potassium niobium tungsten oxide (K2Nb2WO9) (space group P3m1) by r²SCAN -> cell volume V 186.8 Å³, number of atoms in the cell 14, volume per atom 13.34 Å³
gallium aluminum arsenide (GaAlAs2) (space group Pmn21) by PET-OMat-S (machine-learned potential) -> cell volume V (8 atoms) 189.3 Å³, volume per atom 23.67 Å³
In31CrTe16S32 (space group Cm) by r2SCAN+rVV10 -> cell volume V 4902 Å³, number of atoms in the cell 160, volume per atom 30.64 Å³
H2Pb2O3 (space group P-3m1) by LDA -> cell volume V 96.16 Å³, number of formula units Z 1
PtSi5C5Sn (space group P3m1) by GGA-PBEsol -> cell volume V (12 atoms) 147.6 Å³
Fe2OSe (space group P4/mmm) by LDA (remark: not the ground state) -> cell volume V 49.30 Å³, number of atoms in the cell 4
magnesium nickel arsenide (Mg2Ni3As) (space group R-3m) by r²SCAN -> cell volume V (hexagonal axes) 241.6 Å³, number of formula units Z 3
spinel MgIn2S4 by r2SCAN+rVV10 -> cell volume V (Z = 8) 1247 Å³, volume per atom 22.27 Å³
tin tungsten oxide (SnW3O8) (space group Immm) by GGA-PBEsol -> cell volume V 277.0 Å³, number of formula units Z 2, volume per atom 11.54 Å³
copper manganese osmium oxide (CuMnOsO6) (space group P-31c) by r2SCAN+U -> cell volume V (18 atoms) 183.4 Å³
Tl2ZnF4 (space group I4/mmm) by rev-vdW-DF2 -> cell volume V 237.9 Å³, number of atoms in the cell 14, volume per atom 17.00 Å³
AlZr2Ti intermetallic (space group P4/mmm) by r²SCAN -> cell volume V (4 atoms) 79.70 Å³
CaPdRuSiGe (space group C2221) by rev-vdW-DF2 -> cell volume V (20 atoms) 356.8 Å³
Fe4AsP3Se4 (space group P1) by GGA-PBEsol -> cell volume V 173.5 Å³, number of atoms in the cell 12, volume per atom 14.46 Å³
FeHI (space group P63/mmc) by SevenNet-0 (machine-learned potential) (remark: not the ground state; doubtful: it relaxed to a cell whose proportions differ from the given one's by over 8%) -> cell volume V (6 atoms) 111.0 Å³, volume per atom 18.50 Å³
Sc3Hf2Sb3 (space group Pnma) by r2SCAN+rVV10 -> cell volume V 714.6 Å³, number of formula units Z 4
KAgCl3 (space group C2/c) by BEEF-vdW (remark: doubtful: it relaxed to a cell whose proportions differ from the given one's by over 8%) -> cell volume V 627.5 Å³, number of atoms in the cell 20
Mg2CdZnSe3S (space group Cm) by vdW-DF-C09 -> cell volume V 405.0 Å³, number of atoms in the cell 16
NbCu2CoAl2 intermetallic (space group Pmma) by GGA-PBEsol -> cell volume V (12 atoms) 155.2 Å³
Cd4HgS4Se (space group R3m) by SG4 -> cell volume V (hexagonal axes) 768.3 Å³, number of atoms in the cell 30
lutetium indium selenide (LuInSe2) (space group Cm) by HSE06 -> cell volume V 223.4 Å³, number of formula units Z 2
Ge2Ga2Te5 (space group P-3m1) by r2SCAN+rVV10 -> cell volume V (Z = 1) 241.9 Å³
Si2CGe (space group P3m1) by PET-OMAD-S (machine-learned potential) -> cell volume V 59.90 Å³, number of atoms in the cell 4
FeZn3Si2O8 (space group P21/c) by PBE+U -> cell volume V (Z = 2) 311.4 Å³
titanium phosphide (TiP) (space group Fm-3m) by MACE-MPA-0 (machine-learned potential) -> cell volume V 119.7 Å³, number of atoms in the cell 8, volume per atom 14.97 Å³
indium antimonide (InSb) by LDA -> cell volume V (Z = 4) 270.0 Å³, volume per atom 33.75 Å³
Y3HfPt4PbBi3 (space group P-42m) by r²SCAN -> cell volume V 293.3 Å³, number of atoms in the cell 12, volume per atom 24.44 Å³
NaCaCdP (space group F-43m) by PET-OMAD-S (machine-learned potential) -> cell volume V (16 atoms) 359.6 Å³
iron beryllium boride (FeBeB) (space group P-62m) by r²SCAN -> cell volume V (Z = 3) 68.49 Å³, volume per atom 7.610 Å³
Hg4Se3Te (space group R3m) by GGA-PBEsol -> cell volume V (hexagonal axes) 725.1 Å³, number of atoms in the cell 24, volume per atom 30.21 Å³
TaIrGe (space group F-43m) by GGA-PBEsol -> cell volume V 211.6 Å³, number of formula units Z 4, volume per atom 17.63 Å³
defect chalcopyrite HgGa2Te4 by GGA-PBEsol -> cell volume V 438.6 Å³, number of formula units Z 2